First-principles data

Crystal, Symmetry, Case, Theory, Heat of solution of Cu [eV], Heat of solution of Cu at saturation [eV], Change of volume by one atom of Cu [Å³], Excess of the heat at saturation over that from the element [eV]
ZrGe, Cmcm, dilute Cu solute, DFT (r2SCAN), 0.04, 0.23, -1.8, 0.19
monoclinic NbTaHfLuC₄, P2/m, isolated Cu solute atom, DFT (r2SCAN), 2.88, 2.88, 9.7, 0.00
monoclinic V₃Ti₃C₅, Cm, isolated Cu solute atom, DFT (r2SCAN), 3.14, 3.14, -0.4, 0.00